Compound	Symmetry	Method	Result
Li₂CuRuF₈	Cmmm, No. 65	r²SCAN shifted to the HSE06 gap	refractive index along the a axis at 589 nm 1.70; refractive index along the b axis at 589 nm 1.58; refractive index nc at 589 nm 1.80
RbAgSeCl6	P312	r²SCAN+rVV10 shifted to the HSE06 gap	n(E ⊥ c) at 589 nm 2.12; refractive index nc at 589 nm 2.02
AgMn(IO3)4	P-1	r²SCAN+rVV10 shifted to the HSE06 gap	index of refraction at 51° to the a-axis for a wavelength of 589 nm 2.06; 589 nm refractive index along an indicatrix axis inclined at 39° to b 2.16; refractive index at 589 nm at 9° to the c axis 2.18
C8H16B2CaN4	Ccce	r²SCAN+rVV10 shifted to the HSE06 gap	refractive index along the a axis at 589 nm 1.67; refractive index along the b axis at 589 nm 1.72; refractive index nc at 589 nm 1.75
Np₂Br₃Cl₃	P-6, No. 174	r²SCAN+rVV10 shifted to the HSE06 gap	n(E ⊥ c) at 589 nm 2.01; refractive index nc at 589 nm 2.06
IrI₂Br	C2/m, No. 12	r²SCAN+rVV10 shifted to the HSE06 gap	refractive index at 589 nm at 36° to the c axis 2.58; refractive index along the b axis at 589 nm 2.85; index of refraction at 18° to the a-axis for a wavelength of 589 nm 2.97
Rb2ScGaBr6	R-3	r²SCAN+rVV10 shifted to the HSE06 gap	n(E ⊥ c) at 589 nm 2.03; refractive index nc at 589 nm 1.99
Na3AgPu2S6	C2/m	r²SCAN shifted to the HSE06 gap	refractive index along the b axis at 589 nm 2.14; refractive index at 589 nm at 35° to the c axis 2.39; index of refraction at 16° to the a-axis for a wavelength of 589 nm 2.81
BaSr2Ge3O9	P-1	r²SCAN shifted to the HSE06 gap	index of refraction at 40° to the a-axis for a wavelength of 589 nm 1.75; refractive index at 589 nm at 52° to the c axis 1.76; 589 nm refractive index along an indicatrix axis inclined at 39° to b 1.76
K₃SiS₃	C2/m, No. 12	r²SCAN+rVV10 shifted to the HSE06 gap	refractive index at 589 nm at 48° to the c axis 1.95; index of refraction at 21° to the a-axis for a wavelength of 589 nm 2.00; refractive index along the b axis at 589 nm 2.01
CdSbS₂Cl	Pnma, No. 62	r²SCAN shifted to the HSE06 gap	refractive index along the a axis at 589 nm 2.76; refractive index along the b axis at 589 nm 3.21; refractive index nc at 589 nm 2.91
LiAuF₂	R-3m, No. 166	r²SCAN shifted to the HSE06 gap + SOC	n(E ⊥ c) at 589 nm 2.82; refractive index nc at 589 nm 1.95
Tb2S3	Pnma	r²SCAN shifted to the HSE06 gap	refractive index along the a axis at 589 nm 2.87; refractive index along the b axis at 589 nm 2.86; refractive index nc at 589 nm 2.90
stannite copper magnesium tin sulfide	-	r²SCAN shifted to the HSE06 gap	n(E ⊥ c) at 589 nm 2.78; refractive index nc at 589 nm 3.00
Cs₂Ag₂CdCl₆	R-3m, No. 166	r²SCAN+rVV10 shifted to the HSE06 gap	n(E ⊥ c) at 589 nm 1.84; refractive index nc at 589 nm 1.79
C22H18CdN8O8	P-1	r²SCAN+rVV10 shifted to the HSE06 gap	index of refraction at 31° to the a-axis for a wavelength of 589 nm 1.61; 589 nm refractive index along an indicatrix axis inclined at 44° to b 1.96; 589 nm refractive index along an indicatrix axis inclined at 47° to b 2.07